Calculated properties

## Ra6IrPt2 in #12
r2SCAN meta-GGA results
volume of the conventional unit cell (18 atoms): 868.1 Å³

## WAl8 in #139
HSEsol results
conventional cell volume (Z = 2): 280.8 Å³

## Zr2VCo2Cu in #2
PET-OMat-S (machine-learned potential) results
volume of the unit cell (6 atoms): 88.28 Å³

## Ba3NAs in #221
PBE+D3(BJ) results
unit cell volume (5 atoms): 162.0 Å³
volume per atom: 32.40 Å³

## K2Np2PuSe6 in #12
r2SCAN+rVV10 results
unit cell volume: 704.9 Å³
number of formula units Z: 2

## LiTiAg2 in Fm-3m
PET-OMAD-S (machine-learned potential) results
conventional cell volume (Z = 4): 253.0 Å³

## Ru4SiGe in #187
MACE-MPA-0 (machine-learned potential) results
unit cell volume: 82.28 Å³
number of formula units Z: 1

## Au2InGaSe4 in #121
r2SCAN+SOC results
unit cell volume (16 atoms): 415.4 Å³

## SrIrO4 in #15
r2SCAN meta-GGA results
volume of the unit cell: 361.2 Å³
number of atoms in the cell: 24

## Cu3TaSeS3 in #160
r2SCAN meta-GGA results
conventional cell volume (hexagonal axes, 24 atoms): 508.7 Å³

## GeO2 in #36
r2SCAN meta-GGA results
unit-cell volume: 746.6 Å³
number of atoms in the cell: 36

## Sc2FeSi2 in #12
r2SCAN meta-GGA results
cell volume V: 328.8 Å³
number of formula units Z: 4

## ZnWSiN4 in #148
r2SCAN meta-GGA results
unit cell volume (hexagonal axes, 126 atoms): 1641 Å³

## MoCoGe in #62
r2SCAN meta-GGA results
unit-cell volume (Z = 4): 158.4 Å³
volume per atom: 13.20 Å³

## ZnTe in Cmcm
r2SCAN+rVV10 results
volume of the unit cell (Z = 4): 194.3 Å³

## Pd5Si3 in Amm2
r2SCAN meta-GGA results
cell volume (16 atoms): 246.1 Å³

## Sr2InPO6 in #225
DFT-LDA results
cell volume (40 atoms): 447.3 Å³

## Ag2CdSnSe2Te2 in #40
PET-OMat-S (machine-learned potential) results
unit cell volume: 1030 Å³
number of atoms in the cell: 32

## Li2NiSn3O8 in P4332
r2SCAN meta-GGA results
unit cell volume (56 atoms): 659.7 Å³

## Ag
WC results
volume of the conventional unit cell (4 atoms): 66.91 Å³

## Mn3Fe2RuAs3 in #38
PET-OMat-S (machine-learned potential) results
volume of the conventional unit cell (18 atoms): 244.3 Å³
volume per atom: 13.57 Å³

## MnFe2Co3 in #65
r2SCAN meta-GGA results
volume of the unit cell: 138.0 Å³
number of atoms in the cell: 12

## InAl2As3 in #156
PET-OMAD-S+D3(BJ) (machine-learned potential) results
volume of the unit cell (6 atoms): 143.1 Å³

## V3TaN in Pm-3m
r2SCAN+SOC results
unit cell volume: 62.98 Å³
number of formula units Z: 1